We ran r2SCAN meta-GGA on Mg4Pt2Au [R-3m] and found that its imaginary part of the dielectric constant due to interband transitions at 0.5 eV is 36, its imaginary part of the dielectric constant due to interband transitions at 0.75 eV is 37, its imaginary part of the dielectric constant due to interband transitions at 1 eV is 40, its imaginary part of the dielectric constant due to interband transitions at 1.25 eV is 37, its imaginary part of the dielectric constant due to interband transitions at 1.5 eV is 32 and its imaginary part of the dielectric constant due to interband transitions at 2 eV is 16.

When chalcopyrite AgAlSe2 [I-42d] is calculated with r2SCAN meta-GGA, the largest component of the Pockels tensor is 2.64 pm/V, the maximum n³r is 39.7 pm/V and the maximum electro-optic figure of merit n³r/ε (ε along the field) is 4.69 pm/V.